Calculated properties

- In2AlNSb2 (I-4m2, #119): LDA cell volume 297.3 Å³, number of atoms in the cell 12
- Sc6Sn2Ge (P-62m): r²SCAN cell volume 205.5 Å³, number of atoms in the cell 9, volume per atom 22.83 Å³
- AgMnAlTe3 (Cm, #8): r2SCAN+rVV10 (remark: not the ground state) cell volume 367.5 Å³, number of formula units Z 2
- Ba3SrCl4Br4 (I4mm): PET-OMAD-S (machine-learned potential) cell volume (24 atoms) 795.6 Å³
- Hf2TiSSe5 (P3m1, #156): r2SCAN+D3(BJ) cell volume (Z = 1) 213.0 Å³
- MgSn2Sb2 (C2): r2SCAN+rVV10 cell volume 5506 Å³, number of atoms in the cell 160
- NiPd8Al (Cmmm, #65): GGA-PBE cell volume (20 atoms) 294.0 Å³, volume per atom 14.70 Å³
- Co3Ni (P4/mmm): r²SCAN cell volume (Z = 1) 43.44 Å³
- Nb3Fe3Ni3In2Ga (Imm2, #44): GGA-PBEsol cell volume (Z = 2) 332.2 Å³, volume per atom 13.84 Å³
- potassium hexafluoroarsenate (R-3, #148): CHGNet 0.3.0 (machine-learned potential) cell volume (hexagonal axes) 419.8 Å³, number of formula units Z 3
- fluorite calcium fluoride: r2SCAN+D4 cell volume (12 atoms) 160.0 Å³
- RbNaCdSnS4 (I-4, #82): r²SCAN cell volume 440.9 Å³, number of formula units Z 2